Calculated properties

According to r2SCAN, Pr2GaTe [Cmcm] has a volume of the unit cell of 482.6 Å³ and a number of formula units Z of 4.
At the r2SCAN level, spinel mercury chromium sulfide shows a unit cell volume (Z = 8) of 1091 Å³.
At the PBE level, gamma-VH2 [Fm-3m] shows a volume of the unit cell (12 atoms) of 74.70 Å³ and a volume per atom of 6.225 Å³.
According to r2SCAN, CsH3Se2O8 [P21/c] has a cell volume V of 853.4 Å³ and a number of atoms in the cell of 56.
According to r2SCAN, LiAgO2 [P42/mmc] has a unit cell volume of 92.24 Å³, a number of formula units Z of 2 and a volume per atom of 11.53 Å³.
At the r2SCAN level, Cs2BiF6 [Fm-3m] shows a unit cell volume (36 atoms) of 812.9 Å³.
According to PBEsol, RuFe2Pt [P4/mmm] (remark: not the ground state) has a unit cell volume of 51.65 Å³ and a number of formula units Z of 1.
According to MS-PBEl, Y3Au2Ag [P4/mmm] has a unit cell volume of 140.3 Å³ and a number of atoms in the cell of 6.
According to PET-MAD-S 1.6 (machine-learned potential), Si2CGe [R3m] has a conventional cell volume (hexagonal axes) of 189.0 Å³ and a number of atoms in the cell of 12.
At the MACE-MPA-0 (machine-learned potential) level, ZrGaAl [P4/nmm] shows a cell volume of 107.5 Å³, a number of formula units Z of 2 and a volume per atom of 17.91 Å³.
At the PBEsol level, PtCuNi [P3m1] shows a unit cell volume of 75.68 Å³, a number of atoms in the cell of 6 and a volume per atom of 12.61 Å³.
According to r2SCAN, La2HfZrP4 [P2/m] has a cell volume V of 178.2 Å³ and a number of atoms in the cell of 8.
At the r2SCAN level, IrAl2 [P-62m] shows a unit cell volume (Z = 3) of 129.9 Å³.
At the CHGNet 0.3.0 (machine-learned potential) level, fcc iron (remark: not the ground state) shows a unit cell volume of 42.71 Å³, a number of atoms in the cell of 4 and a volume per atom of 10.68 Å³.
At the PET-OMAD-S (machine-learned potential) level, Ag2CuSn [P21/m] shows a conventional cell volume (Z = 2) of 133.8 Å³.
At the r²SCAN+rVV10 level, Rb3Pm2TmSe6 [C2/m] shows a volume of the unit cell (Z = 2) of 741.1 Å³.
At the r2SCAN level, Hf10Ga3Sn2C6 [P-6m2] shows a unit cell volume of 340.6 Å³, a number of atoms in the cell of 21 and a volume per atom of 16.22 Å³.
At the PET-MAD-S 1.6 (machine-learned potential) level, TlNaTiF6 [F-43m] shows a unit cell volume (Z = 4) of 582.6 Å³.
At the r²SCAN+rVV10 level, Sc3Si5 [P-62m] shows a unit cell volume (Z = 1) of 132.7 Å³.
At the PET-OMat-S (machine-learned potential) level, Mn3FeCo4 [Pmmm] shows a unit cell volume (Z = 1) of 93.31 Å³.
According to PBEsol, Cd6S3Se2Te [C2/m] has a unit-cell volume (24 atoms) of 522.1 Å³ and a volume per atom of 21.76 Å³.
According to r2SCAN, Fe13Co3 [P4/mmm] has a unit cell volume (16 atoms) of 183.7 Å³ and a volume per atom of 11.48 Å³.
At the PET-OMAD-S (machine-learned potential) level, Ag2SiSSe2 [Cmc21] shows a cell volume V of 539.5 Å³ and a number of atoms in the cell of 24.
At the LDA level, CdHgTe2 [P4/mmm] shows a cell volume V of 104.7 Å³, a number of formula units Z of 1 and a volume per atom of 26.18 Å³.
According to vdW-DF3-opt1, InGa [P-6m2] has a unit cell volume of 45.23 Å³, a number of formula units Z of 1 and a volume per atom of 22.62 Å³.
According to r2SCAN, La6Sc2SO [Fm-3m] has a unit cell volume of 1227 Å³ and a number of atoms in the cell of 40.
According to PBEsol, Hg2Mn2SeTe3 [P3m1] has a unit cell volume of 248.5 Å³ and a number of atoms in the cell of 8.
At the rev-vdW-DF2 level, Cd4SeS3 [P4/mmm] shows a volume of the unit cell of 168.9 Å³ and a number of atoms in the cell of 8.
At the PBEsol level, CsK3Br4 [Pm-3m] shows a cell volume of 311.5 Å³ and a number of formula units Z of 1.
At the HSE06 level, Co4CuAgAl2 [Cmmm] shows a unit cell volume (16 atoms) of 214.8 Å³.
At the r²SCAN+rVV10 level, C5H5CuN3O6 [C2/c] shows a volume of the unit cell of 1642 Å³ and a number of formula units Z of 8.
At the r2SCAN level, TiCoH3 [Cmcm] shows a volume of the conventional unit cell (Z = 4) of 136.8 Å³.